Computed values

With PBEsol+DMFT, we obtain for PdPt4Ni3 (I4/mmm) a maximum long-time d-shell magnetic moment in the paramagnetic phase of 0.396 μB, a largest unscreened (instantaneous) d-shell local moment of 1.072 μB and a quasiparticle mass renormalization of 1.570.